Calculated properties

compound & space group & case & method & remark & heat of formation [eV atom⁻¹] \\
\hline
rhombohedral NaFe₂BiO₆ & R3, no. 146 & - & revTPSS & doubtful: it includes the strain energy of another functional's geometry & -1.25 \\
orthorhombic Mg₆ZrBi & Amm2, no. 38 & - & r²SCAN & - & -0.05 \\
orthorhombic LiSiNO & Pmmn, no. 59 & - & RPA@r2SCAN & - & -1.80 \\
MgCdSe2 & P-6m2 & - & PBEsol & - & -0.82 \\
CaTe2 & I4/mcm & - & r2SCAN+rVV10 & - & -1.24 \\
tetragonal Sc₂TaMn₃ & P4/mmm, no. 123 & - & PBEsol & - & 0.00 \\
monoclinic ordered In₀.₇₅Ga₀.₂₅Te₀.₂₅Se₀.₂₅S₀.₅ & Pm, no. 6 & 1/1 superlattice & PBEsol & - & -0.42 \\
tetragonal BeCu₂SnTe₄ & I4̄2m, no. 121 & - & LDA & doubtful: it includes the strain energy of another functional's geometry & -0.14 \\